Compound & Space group & Functional & Result \\
\hline
CaMg2BiN & #123 & r2SCAN & E above hull 102 meV/atom; cohesive energy per atom 3.32 eV atom⁻¹; density of states at the Fermi level 0.001 per eV per atom; unrenormalised electronic heat capacity coefficient 0.015 mJ/(mol K²); calculated density 5.41 g/cc; SOC-corrected formation energy -0.795 eV atom⁻¹ \\
La2ZnScS5 & Cmc21 & r2SCAN & E above hull 51 meV/atom; cohesive energy per atom 5.21 eV atom⁻¹; density of states at the Fermi level 0.20 per eV per atom; unrenormalised electronic heat capacity coefficient 4.32 mJ/(mol K²); calculated density 4.68 g/cc \\
La3Y2Se6 & #166 & r2SCAN+rVV10 & E above hull 74 meV/atom; cohesive energy per atom 5.60 eV atom⁻¹; density of states at the Fermi level 0.39 per eV per atom; unrenormalised electronic heat capacity coefficient 10.2 mJ/(mol K²); calculated density 5.70 g/cc \\
KRh2In9 & P6/mmm & r2SCAN & E above hull 0.0 meV/atom; cohesive energy per atom 3.15 eV atom⁻¹; density of states at the Fermi level 0.17 per eV per atom; unrenormalised electronic heat capacity coefficient 4.7 mJ/(mol K²); calculated density 7.20 g/cc \\